DFT results

formula, method, conventional cell volume (16 atoms) [Å³], volume per atom [Å³]
Heusler Ni2TiSn, DFT-PBE, 229.8, 14.36